Simulation summary

According to r²SCAN with independent particles and r²SCAN's gap, where absorption reaches 1 per μm, Ba3Zn2As2O2 [R-3m] (remark: by direct transitions alone, 0.98 eV above the indirect gap) has a photon energy at which absorption reaches 1 per μm of 1.46 eV.
According to r²SCAN with independent particles and rev-vdW-DF2's gap, where absorption reaches 1 per μm, orthorhombic InS [Pnnm] (remark: by direct transitions alone, 0.72 eV above the indirect gap) has a photon energy at which absorption reaches 1 per μm of 1.44 eV.
At the r²SCAN with independent particles and HSE06's gap, where absorption reaches 1 per μm level, alpha-LiAlO2 [R-3m] (gap: HSE06, wavelength: 589, thickness: 500) (remark: by direct transitions alone, 0.11 eV above the indirect gap) shows a photon energy at which absorption reaches 1 per μm of 8.54 eV.
At the r²SCAN with independent particles and HSE06's gap, where absorption reaches 1 per μm level, cubic BAs [F-43m] (gap: HSE06, wavelength: 589, thickness: 500) (remark: by direct transitions alone, 2.28 eV above the indirect gap) shows a photon energy at which absorption reaches 1 per μm of 4.11 eV.